[GGA-PBEsol] WPd8 (space group I4/mmm) (remark: without LO-TO splitting): highest zone-center phonon = 225 cm-1
[r2SCAN+rVV10] Cd2Se3Zn (space group #44) (remark: without LO-TO splitting): highest zone-center phonon = 215 cm-1
[r²SCAN] Pb2OClF (space group Cmme) (remark: without LO-TO splitting): highest zone-center phonon = 453 cm-1
[PET-OMat-S (machine-learned potential)] CCoMgNi2 (space group #123) (remark: without LO-TO splitting): highest zone-center phonon = 620 cm-1